NaTaS3 in Cmcm | r2SCAN | density 5.12 g/cm³ | cohesive energy 4.73 eV/atom
TiTaCo4Ge2 in P4/mmm | r2SCAN | density 10.01 g/cm³ | energy above competing phases 65 meV/atom | cohesive energy 5.28 eV/atom | states at Fermi level 0.17 per eV per atom
Li3OsO4 in Cmmm | r2SCAN | density 6.60 g/cm³ | cohesive energy 4.77 eV/atom | states at Fermi level 0.32 per eV per atom
Li2NiH4 in P4/mmm | r2SCAN | density 2.24 g/cm³ | energy above competing phases 30 meV/atom | cohesive energy 2.76 eV/atom | states at Fermi level 0.08 per eV per atom
MoNi in P21/m, no spin | r2SCAN | density 9.97 g/cm³ | cohesive energy 5.14 eV/atom | states at Fermi level 0.889 per eV per atom
Li9Zn2P2F7 in Imm2 | r2SCAN | density 2.99 g/cm³ | energy above competing phases 58 meV/atom | cohesive energy 3.86 eV/atom
BeThN2 in I-42d | r²SCAN+rVV10 | density 9.39 g/cm³ | energy above competing phases 442 meV/atom | cohesive energy 6.17 eV/atom [measured: BeThN2 (hexagonal): density = 9.464 g/cm³ (X-ray density)]
LaGeSi in I-4m2 | r2SCAN | density 5.76 g/cm³ | states at Fermi level 0.52 per eV per atom